Task: estimate the HSE06 result for CuGa3As2Te2 (P-4m2).
Answer: unit cell volume 201.4 Å³ and number of formula units Z 1

Task: estimate the HSE06 result for In2GaBAs4 (Pmm2).
Answer: unit cell volume 182.8 Å³, number of atoms in the cell 8 and volume per atom 22.85 Å³

Task: estimate the r²SCAN result for Co2Pt3 (R-3m).
Answer: unit cell volume (hexagonal axes) 207.9 Å³ and number of formula units Z 3

Q: What does r2SCAN+U give for MnGeBO5 (Pnnm)?
A: The unit cell volume is 330.6 Å³ and the number of formula units Z is 4.

Task: estimate the SCAN result for ordered Sn0.1Ge0.9 (Imm2).
Answer: unit cell volume 481.2 Å³, number of atoms in the cell 20 and volume per atom 24.06 Å³

Q: What does r²SCAN give for ordered GaP0.5Sb0.5 (P3m1)?
A: The unit cell volume is 97.57 Å³ and the number of atoms in the cell is 4.

Q: What does optB88-vdW give for AlAg3 (Pm-3m)?
A: The unit cell volume is 69.68 Å³, the number of formula units Z is 1 and the volume per atom is 17.42 Å³.

Task: estimate the PBEsol result for Sc2CoNi3Sn2 (Pn-3m).
Answer: unit cell volume (Z = 2) 233.4 Å³

Task: estimate the PBEsol result for NaCuVO4 (Cmcm).
Answer: unit cell volume (Z = 4) 329.7 Å³ and volume per atom 11.77 Å³

Task: estimate the r²SCAN result for VPd3 (Pmmn).
Answer: unit cell volume 116.1 Å³ and number of atoms in the cell 8

Q: What does r²SCAN give for InN (R3m)?
A: The unit cell volume (hexagonal axes) is 469.6 Å³ and the number of formula units Z is 15.

Q: What does PBEsol+D3 give for KMg4Bi3 (R-3m)?
A: The unit cell volume (hexagonal axes, 24 atoms) is 738.5 Å³.

Q: What does PBE give for HfRuPtSi2 (I-4m2)?
A: The unit cell volume is 156.4 Å³, the number of formula units Z is 2 and the volume per atom is 15.64 Å³.

Task: estimate the r²SCAN result for Ag2BaPbSe4 (I222).
Answer: unit cell volume 467.0 Å³ and number of atoms in the cell 16

Task: estimate the rev-vdW-DF2 result for TlGaSTe (P3m1).
Answer: unit cell volume 233.7 Å³, number of atoms in the cell 8 and volume per atom 29.21 Å³

Task: estimate the PBEsol result for Ti3Co3Si2Ge (P-6).
Answer: unit cell volume 115.1 Å³ and number of formula units Z 1

Q: What does r²SCAN give for PrTiGe (P4/nmm)?
A: The unit cell volume (Z = 2) is 138.8 Å³.

Q: What does PBEsol give for Pb3Zn2SeSTe3 (Cm)?
A: The unit cell volume (20 atoms) is 608.0 Å³ and the volume per atom is 30.40 Å³.

Q: What does PET-OMAD-S (machine-learned potential) give for MgTi5 (P-6m2)?
A: The unit cell volume (6 atoms) is 104.6 Å³.

Q: What does r2SCAN+rVV10 give for CuNiGe3O8 (Cm)?
A: The unit cell volume is 263.8 Å³ and the number of formula units Z is 2.

Q: What does r2SCAN+rVV10 give for ThMnSnN (P21/m)?
A: The unit cell volume is 169.8 Å³ and the number of atoms in the cell is 8.

Q: What does PET-OMat-S (machine-learned potential) give for CaNiZnAl2 (I4mm)?
A: The unit cell volume is 182.3 Å³ and the number of atoms in the cell is 10.

Q: What does r2SCANh give for Ag2MgSiS4 (I-4)?
A: The unit cell volume is 346.4 Å³ and the number of atoms in the cell is 16.

Q: What does r2SCAN+U give for CuCrF5 (C2/c)?
A: The unit cell volume is 338.2 Å³ and the number of formula units Z is 4.